Computed values

| Crystal | Functional | Remark | AF thermal conductivity at room temperature [W/(m·K)] | Thermal diffusivity (300 K) [mm²/s] |
|---|---|---|---|---|
| a-(TiO2)0.958(Nb2O5)0.042 | r²SCAN+rVV10 | a learned potential made the glass; this method failed its lab check; its conductivities tend to be low | 1.20 | 0.452 |